Ni68Si27Ta5 amorphous alloy was studied in r2SCAN meta-GGA (remark: a learned potential made the glass; this method failed its lab check), where its total thermal conductivity k (600 K) equals 10.9 W/(m·K).